Simulation summary

Compound; Space group; System; Method; Remark; Result
monoclinic Ba3Ag2Sn2; C2/m, monoclinic; -; DFT (r2SCAN); -; "partial DOS of Ba 5d states at EF per eV and Ba atom 0.52; partial DOS of Ag 4d states at EF per eV and Ag atom 0.032; partial DOS of Sn 5s states at EF per eV and Sn atom 0.017; partial DOS of Sn 5p states at EF per eV and Sn atom 0.85"
tetragonal SrLaGaO4; I4mm, tetragonal; zirconium on the lanthanum site, Δμ at the growth limit of lowest defect ΔHf; r²SCAN with HSE06 band edges; further charges may be stable; formation energy ΔEf with the Fermi level at the center of the bandgap 1.21 eV
tetragonal Mg3Pd4P; P4/nmm, tetragonal; (001) slab; DFT (r2SCAN); -; surface energy per unit area 0.23 J m⁻²
tetragonal BiO2; I4_1/amd, tetragonal; -; DFT (r2SCAN); -; "optical reflectivity R at 450 nm 13 %; optical reflectivity R at 550 nm 9 %; optical reflectivity R at 633 nm 2 %; optical reflectivity R at 650 nm 1 %"
Ta2VN3; P63/mmc; -; r²SCAN+SOC; -; calculated band-gap energy 0.00 eV
tetragonal Ag15Nb2V3S20; P-42m, tetragonal; -; r²SCAN+rVV10; -; "shear modulus G 9.9 GPa; modulus of elasticity 26.6 GPa; Poisson's coefficient ν 0.34; ρ 4.10 g/cm3; bulk modulus (K) 26.9 GPa; universal anisotropy index A^U 2.5"
AlB2-type ScB2; -; -; DFT (r2SCAN); without LO-TO splitting; highest-frequency Γ mode without LO–TO splitting 760 cm-1
Rb2Cu(H2P2O7)2·2H2O; P-1; neutral O vacancy, site 2i at 0.06 0.21 0.74, O-rich; DFT (r2SCAN); -; formation enthalpy 3.27 eV
Ni2PtCu5; I4/mmm; -; DFT (r2SCAN); -; "C11 245 GPa; C12 157 GPa; C13 172 GPa; C33 229 GPa; C44 107 GPa; C66 84.1 GPa"
hexagonal PuCl3; P6_3/m, hexagonal; (10-10) slab, Cl termination above Cl and Pu; DFT (r2SCAN); -; surface energy per unit area 0.17 J m⁻²
monoclinic Li3Tl2RhO6; C2/m, monoclinic; -; DFT (r2SCAN); -; "nearest-neighbour Li–O distance 2.00 Å; nearest-neighbour Rh–O distance 2.03 Å; nearest-neighbour Tl–O distance 2.28 Å"
monoclinic Ca2RuO4; P2_1/c, monoclinic; dilute-limit Al incorporation; DFT (r2SCAN); it replaces Ru; "E_sol at the solubility limit -0.19 eV; volume change ΔV -7.0 Å³ per solute atom"
CaCu2Si2; P4/nmm; -; DFT (r2SCAN); -; calculated band-gap energy 0.00 eV
triclinic Ti2ON2; P1, triclinic; -; DFT (r2SCAN); -; "me* (17° from [1−1−1]) 0.93 mₑ; me* (18° from [111]) 1.1 mₑ; me* (15° from [11−1]) 1.1 mₑ"
tetragonal Ti2AgAl; P4/mmm, tetragonal; -; DFT (r2SCAN); -; "bare intraband plasma frequency ħω_p 4.59 eV; lowest principal unscreened plasma frequency 3.65 eV; lowest plasmon energy ħω_pl 14.85 eV; solar-weighted absorptance of an optically thick sample 44 %; visible light transmittance of a 10 nm film 29 %; hyperbolic spectral bandwidth Δ(ħω) 0.00 eV"
orthorhombic CaNiMnO(PO4)2; Pnma, orthorhombic; -; r²SCAN+U; -; "conduction-band density-of-states effective mass 1.5 mₑ; conduction band effective density of states Nc at room temperature 4.8e+19 cm⁻³; energy offset of the next same-spin conduction band 0.00 eV; spin splitting between the conduction band edges 1.70 eV; hole eff. mass 14 mₑ; density of states effective mass of holes 8.7 mₑ"
film of Ti (10-10) on MgTe (10-10); -; -; r²SCAN+rVV10; this method failed a lab check: work of separation; work of separation (WoS) 1.70 J m⁻²
rhombohedral Sc2ZnAl3; R-3m, rhombohedral; under biaxial strain of -0.75% in the (0001) plane; DFT (r2SCAN); -; minimum optical phonon frequency ω_min at the Γ point (imaginary modes negative) 130.9 cm-1
In6GaN2As5; R3m; -; DFT (r2SCAN); -; electronic density of states near the Fermi level (within about 0.4 eV) 0.110 states/eV per atom
tetragonal Sr2RhBiN; P4/mmm, tetragonal; -; r²SCAN+rVV10; -; "optical reflectivity R at 450 nm 46 %; optical reflectivity R at 550 nm 47 %; optical reflectivity R at 633 nm 47 %; optical reflectivity R at 650 nm 46 %"
orthorhombic CeNiGe2; Cmcm, orthorhombic; -; DFT (r2SCAN); -; ΔHf -0.78 eV per atom
V5W4Mo; P4/mmm; -; DFT (r2SCAN); -; calculated fundamental gap including spin–orbit effects 0.00 eV
orthorhombic Na3SbS2Se2; Fmm2, orthorhombic; -; DFT-PBEsol; -; minimum optical phonon frequency ω_min at the Γ point (imaginary modes negative) 59.09 cm-1
monoclinic La6CO2N3; C2/m, monoclinic; -; DFT (r2SCAN); -; "interband imaginary permittivity ε″ at 0.5 eV 5.4; interband imaginary permittivity ε″ at 0.75 eV 2.5; interband imaginary permittivity ε″ at 1 eV 4.8; interband imaginary permittivity ε″ at 1.25 eV 4.9; interband imaginary permittivity ε″ at 1.5 eV 4.0; interband imaginary permittivity ε″ at 2 eV 2.5"
rhombohedral SrCa2Cu2Ge2; R-3m, rhombohedral; -; DFT (r2SCAN); -; ΔHf -0.47 eV per atom
rhombohedral Rb5GaAs2; R-3m, rhombohedral; -; r²SCAN+rVV10; -; "optical absorption per unit volume of a small spherical particle in water between 400 and 700 nm 5.5 μm²/μm³; optical absorption per unit volume of a small spherical particle in water between 700 and 1350 nm 22 μm²/μm³"
tetragonal AgInTe2; I-42d, tetragonal; (110) slab; DFT (r2SCAN); -; surface energy per unit area 0.28 J m⁻²
triclinic Ba3Ga4O9; P-1, triclinic; -; HSE06+D3; -; net spin moment 0.00 μ_B/atom
tetragonal Ti5MoRu4; P4/mmm, tetragonal; -; DFT (r2SCAN); -; "unit cell dimension a 3.074 Å; c-axis length 15.54 Å; ρ 8.363 g/cm3; nearest-neighbor distance averaged over all atoms 2.661 Å; minimum interatomic distance 2.641 Å"
Mg3HgS4; Pmn21; -; DFT (r2SCAN); -; "electron occupation of the 5d subshell per mercury atom 10; mean energy of the filled mercury 5d states measured from the valence band edge -5.56 eV; electron occupation of the 3p subshell per sulfur atom 5.4; mean energy of the filled sulfur 3p states measured from the valence band edge -1.56 eV"
monoclinic C11H8Br3HgN3O; C2/m, monoclinic; -; hybrid DFT (HSE06); -; "calculated min. direct gap 2.83 eV; calculated fundamental gap including spin–orbit effects 2.83 eV; calculated smallest direct gap including spin–orbit coupling (SOC) 2.85 eV"
orthorhombic Ni5Ge2; Cccm, orthorhombic; -; DFT (r2SCAN); -; "electron occupation of the 3d subshell per nickel atom 8.9; band center ε_3d − EF of occupied Ni states -2.02 eV; electron occupation of the 4s subshell per germanium atom 1.5; band center ε_4s − EF of occupied Ge states -9.82 eV; electron occupation of the 4p subshell per germanium atom 3.1; band center ε_4p − EF of occupied Ge states -4.66 eV"